First-principles data

ReNb3Ta4 (P4/mmm, no. 123) / r²SCAN / unscreened free-carrier plasma energy ħω_p 7.02 eV / minimum unscreened ħω_p over polarizations 5.16 eV / lowest-energy plasmon 22.58 eV / −Re(ε)/Im(ε) at a wavelength of 633 nm 0.08 / fraction of incident sunlight absorbed by an opaque specimen 35 % / visible light transmittance of a 10 nm film 24 %
Mg2Ag3Zn (Cmmm) / r²SCAN / unscreened free-carrier plasma energy ħω_p 7.52 eV / minimum unscreened ħω_p over polarizations 6.78 eV / lowest-energy plasmon 8.09 eV / −Re(ε)/Im(ε) at a wavelength of 633 nm 0.88 / fraction of incident sunlight absorbed by an opaque specimen 20 % / visible light transmittance of a 10 nm film 26 %
RuMgB (Fddd, no. 70) / r²SCAN / unscreened free-carrier plasma energy ħω_p 3.06 eV / minimum unscreened ħω_p over polarizations 2.92 eV / lowest-energy plasmon 17.11 eV / fraction of incident sunlight absorbed by an opaque specimen 48 % / visible light transmittance of a 10 nm film 24 % / width of the hyperbolic frequency range 0.00 eV
Ir2Y3Si3 (Cmcm, no. 63) / r²SCAN / unscreened free-carrier plasma energy ħω_p 2.21 eV / minimum unscreened ħω_p over polarizations 1.78 eV / lowest-energy plasmon 17.32 eV / fraction of incident sunlight absorbed by an opaque specimen 53 % / visible light transmittance of a 10 nm film 32 % / width of the hyperbolic frequency range 0.00 eV